Calculated properties

1. KEuSiS4 (P21): LAK spin moment at the Eu site 6.39 μ_B
2. TiPdGe (Pnma), (100) surface, ending in Ti over Pd: r2SCAN outward relaxation of surface Ti atoms relative to the slab center -0.45 angstrom
3. BeGaAsTe (P3m1): r2SCAN r2SCAN electronic dielectric constant 8.92
4. SrCr2P2 (I4/mmm): r2SCAN square root of the per-axis mean-square displacement (MSD) of Sr at 298 K 0.097 angstrom, square root of the per-axis mean-square displacement (MSD) of Cr at 298 K 0.084 angstrom, square root of the per-axis mean-square displacement (MSD) of P at 298 K 0.088 angstrom